With DFT-PBEsol, we obtain for Fr2MoOI5 (I4mm, no. 107) (remark: not the ground state) a conventional cell volume of 736.4 Å³ and a number of formula units Z of 2.
With DFT-r2SCAN, we obtain for V3PtN (C2/m, no. 12) a conventional cell volume of 237.6 Å³ and a number of formula units Z of 4.
Calculations on CsAuTe (Cmcm) with DFT-r2SCAN yield a conventional cell volume (Z = 4) of 519.6 Å³.
With HSE06+D3, we obtain for trizinc diarsenide (P42/nmc, no. 137) a conventional cell volume of 786.4 Å³, a number of formula units Z of 8 and a volume per atom of 19.66 Å³.
Calculations on Ti2MoGe2 (P4/mbm) with DFT-r2SCAN yield a conventional cell volume of 155.6 Å³ and a number of formula units Z of 2.
With DFT-PBE, we obtain for Sc2InGaO6 (P-3m1, no. 164) a conventional cell volume of 125.3 Å³ and a number of formula units Z of 1.
Calculations on Pb2SnZn2Se5 (I4mm, no. 107) with N12 yield a conventional cell volume of 505.6 Å³ and a number of formula units Z of 2.
Calculations on γ′-trinickel aluminide (Pm-3m, no. 221) with r2SCAN, at 300 K with vibrations yield a conventional cell volume (Z = 1) of 44.36 Å³ and a volume per atom of 11.09 Å³.